With r²SCAN+rVV10, we obtain for the HgF2 (110)/AlP (110) interface a work of separation (WoS) of 3.03 J/m² and a shortest distance across the interface of 1.72 Å.
Calculations on the Fe (100)/SiS2 (010) interface with r²SCAN+rVV10 (remark: this method failed a lab check: work of separation) yield a work of separation (WoS) of 1.20 J/m².
Calculations on the InBO3 (10-11)/rhombohedral Al2O3 (01-12) interface with r²SCAN+rVV10 yield a work of separation (WoS) of 1.50 J/m², a shortest distance across the interface of 1.91 Å and an interface dipole of -0.161 eV.
With r²SCAN+rVV10, we obtain for the CaIn2P2 (0001)/Ag2BaGeS4 (100) interface a work of separation (WoS) of 1.26 J/m², a shortest distance across the interface of 2.47 Å and an interface dipole of -0.40 eV.
Calculations on the LiF (100)/Sr3Ti2O7 (001) interface with r²SCAN+rVV10 yield a work of separation (WoS) of 0.676 J/m², a shortest distance across the interface of 1.93 Å and an interface dipole of 0.782 eV.
Calculations on the Ni3P (100)/Sr2TiO4 (001) interface with r²SCAN+rVV10 (remark: this method failed a lab check: work of separation) yield a work of separation (WoS) of 1.47 J/m².
With r²SCAN+rVV10, we obtain for the BeS (110)/LiAlSi (110) interface a work of separation (WoS) of 0.38 J/m², a shortest distance across the interface of 2.38 Å and an interface dipole of 0.70 eV.
With r²SCAN+rVV10, we obtain for P-6m2 MoC(11-20) on P6/mmm YCo5(0001) a work of separation (WoS) of 4.43 J/m², a shortest distance across the interface of 1.95 Å and a contact potential difference of -0.161 eV.